First-principles data

Calculations on orthorhombic Ge₂ScY in Pmc2₁ with r2SCAN meta-GGA yield an ε″ (interband, 0.5 eV) of 14, an ε″ (interband, 0.75 eV) of 25, an ε″ (interband, 1 eV) of 29, an ε″ (interband, 1.25 eV) of 14, an ε″ (interband, 1.5 eV) of 13 and an ε″ (interband, 2 eV) of 14.
Calculations on hexagonal CoRu₇ in P6̄m2 with r2SCAN meta-GGA yield a stiffness coefficient c11 of 540 GPa, a stiffness coefficient c12 of 199 GPa, a stiffness coefficient c13 of 181 GPa, a stiffness coefficient c33 of 624 GPa and a stiffness coefficient c44 of 160 GPa.
With r2SCAN meta-GGA, we obtain for orthorhombic Co₃HfIn₃Zn₃Zr₂ in Imm2 (+1% biaxial strain in the (001) plane) a ΔE vs. the undeformed cell of 1.099 meV/atom and a mean in-plane stress (negative in compression) of 1.113 GPa.
With HSE06 with spin–orbit coupling, we obtain for electrons as charge carriers in monoclinic AgCa₂ScTe₄ in P2/m a thermopower at 300 K for a doping level of 1e+18 cm⁻³ of -486 μV/K, a thermopower at 300 K for a doping level of 1e+19 cm⁻³ of -291 μV/K, a thermopower at 300 K for a doping level of 1e+20 cm⁻³ of -114 μV/K and a thermopower at 300 K for a doping level of 1e+21 cm⁻³ of -25 μV/K.
Calculations on CeMnSi2 in Cmcm with r2SCAN meta-GGA yield a compression modulus of 85 GPa.
Calculations on pyrite-type N₂Si with SevenNet-l3i5 (machine-learned potential) yield a volume per atom of 7.6 Å^3/atom.
Calculations on orthorhombic OSiTi₃ in Cmcm with r2SCAN meta-GGA yield a volume per atom of 13.0 Å^3/atom.
With r2SCAN meta-GGA, we obtain for monoclinic Ag₉Zr in C2/m an ε″ (interband, 0.5 eV) of 47, an ε″ (interband, 0.75 eV) of 51, an ε″ (interband, 1 eV) of 43, an ε″ (interband, 1.25 eV) of 34, an ε″ (interband, 1.5 eV) of 29 and an ε″ (interband, 2 eV) of 23.
With r²SCAN+rVV10, we obtain for Fm3̄m Pt (110) on a R3̄m CuAlO₂ (011̄2) substrate (remark: this method failed a lab check: work of separation) a separation work of 1.57 J/m2.
Calculations on the (110) face of cubic Ba₄O₁₉Tc₆ in I23 with r2SCAN meta-GGA yield a surface energy σ of 0.73 J/m2.
With optPBE-vdW, we obtain for rhombohedral scandium(III) selenide in R3̄m a lowest optical phonon frequency at Γ (imaginary shown as negative) of 61.25 cm-1.
With r2SCAN meta-GGA, we obtain for trigonal GeSi₅ in P3m1 an E_form of 0.01 eV per atom.
Calculations on single-layer PbI₂ in contact with PtTe₂ with r²SCAN+rVV10 yield an unrelaxed work of separation W_sep of 0.190 J/m2, a monolayer–substrate separation of 3.696 Å, a work function Φ of the contact of 4.379 eV and a vacuum level (VL) shift due to the added sheet of -0.083 eV.
With r2SCAN meta-GGA, we obtain for monoclinic Li₄O₆RuTc in C2 a one-dimensional r.m.s. amplitude of vibration of lithium atoms at 0 K of 0.090 Å, a one-dimensional r.m.s. amplitude of vibration of ruthenium atoms at 0 K of 0.030 Å, a one-dimensional r.m.s. amplitude of vibration of technetium atoms at 0 K of 0.031 Å and a one-dimensional r.m.s. amplitude of vibration of oxygen atoms at 0 K of 0.053 Å.
Calculations on Cu and Ge on each other's sites in LaCu4GeP2 in P4/nmm (charge: 0) with r2SCAN meta-GGA yield an antisite pair formation energy (nearby sites) of 1.53 eV.
With r²SCAN with HSE06 band edges, we obtain for a La_{Sr} center in monoclinic Ca₅S₆Sr in C2/m (in the growth that favours it most) (remark: further charges may be stable) an E_f(q = +1, EF = E_VBM) of -2.73 eV and an E_f(q = 0, EF = E_VBM) of 0.65 eV.
Calculations on orthorhombic CsNdTe₃Zn in Cmcm with HSE06 hybrid DFT (remark: 4f levels left out) yield a calculated E_gap of 2.10 eV.
With LAK, we obtain for rhombohedral yttrium scandate in R3c an E_form of -3.89 eV per atom.
In experiments on SnTe (Fm-3m), the C44 is 11.72 GPa (298 K). With PBE0, we obtain for rock-salt SnTe in Fm-3m a stiffness matrix element C33 of 126 GPa, a stiffness matrix element C44 of 17.7 GPa and a stiffness matrix element C66 of 17.7 GPa.
With r²SCAN with HSE06 band edges, we obtain for a C_{O} center in RTP (rubidium titanyl phosphate) (site 4a at 0.11 0.81 0.53) a ZPL energy for hole capture by the +1 charge state of 2.89 eV, a relaxation energy for hole capture in charge state +1 of 1.27 eV, an average phonon energy ⟨ħω⟩ for hole trapping at a defect of charge +1 of 92 meV, an emission peak energy for radiative hole capture in charge state +1 of 1.62 eV and an emission bandwidth at 300 K for hole capture by a center of charge +1 of 0.83 eV.
With r2SCAN meta-GGA, we obtain for cubic Hf₃Ni in Pm3̄n an ε″ (interband, 0.5 eV) of 70, an ε″ (interband, 0.75 eV) of 63, an ε″ (interband, 1 eV) of 37, an ε″ (interband, 1.25 eV) of 30, an ε″ (interband, 1.5 eV) of 28 and an ε″ (interband, 2 eV) of 30.
Calculations on spinel ZnCr2S4 in Fd-3m with r²SCAN-L yield a calculated direct band gap of 1.42 eV.
With r²SCAN+rVV10, we obtain for triclinic C₁₉H₁₇Cl₂PPd in P1̄ a distance to the convex hull of 140 meV/atom, a cohesive energy (E_coh) of 5.00 eV per atom and a ρ_calc of 1.72 g/cc.
With r2SCAN meta-GGA, we obtain for the (311) face of spinel CuS₄V₂ (terminated by S (out of 3 S), with V beneath) a WF of 5.60 eV.